Formula & Space group & Case & Functional & Remark & Result \\
\hline
a-Hf$_{0.39}$Al$_{0.34}$Si$_{0.27}$O$_{1.83}$ & - & - & r2SCAN+rVV10 & a learned potential made the glass & constant-volume specific heat (harmonic approximation, 500 K) 0.513 J/(g K); constant-volume specific heat (harmonic approximation, 600 K) 0.538 J/(g K) \\
Ba2In2Si3O10S & Pca21 & - & r2SCAN meta-GGA & - & NN Si–O separation 1.60 Å; NN In–O separation 2.08 Å; NN In–S separation 2.45 Å; NN Ba–O separation 2.66 Å \\
La(CN$_{2}$)Cl & P2$_{1}$/m, monoclinic & Cl antisite on the N site (ClN), on the 2e position, fractional coordinates 0.12, 0.25, 0.88 & r2SCAN with HSE06 band edges & further charges may be stable & (0/2-) charge transition level above the VBM 3.65 eV; (0/2-) charge transition level below the CBM 1.01 eV; (2-/4-) charge transition level above the VBM 4.18 eV; (2-/4-) charge transition level below the CBM 0.48 eV \\
AlB$_{2}$P$_{2}$As & I-4m2, tetragonal & under biaxial strain of +3% in the (100) plane & r2SCAN+D4 & - & cell volume per atom 15.7 Å^3/atom \\